1. C8H14O6Te2 (space group P-1): r2SCAN+D3(BJ)-ATM cell volume 283.9 Å³, number of formula units Z 1
2. Mg3SnSi2O8 (space group C2/m): SevenNet-l3i5 (machine-learned potential) unit cell volume 350.3 Å³, number of formula units Z 2